DFT results

CuBe2GaTe4 (space group I-42m) was studied in r2SCAN+rVV10, where its volume of the conventional unit cell (16 atoms) equals 395.0 Å³. Within PET-OMAD-S (machine-learned potential), W2Ru5Cu (space group Amm2, orthorhombic) is found to have a volume of the conventional unit cell of 218.2 Å³ and a number of atoms in the cell of 16.